## Ca2ZrO4 [#55]
r2SCAN+rVV10 results
largest longitudinal-mode acousto-optic figure of merit: 0.50 10⁻¹⁵ s³/kg
maximum Brillouin figure of merit n⁷p²/(ρv): 41.1 10⁻⁹ m² s/kg
pressure dependence of the mean index of refraction d⟨n⟩/dP: 1.54 10⁻³ per GPa
largest stress-optical coefficient: 3.20 per TPa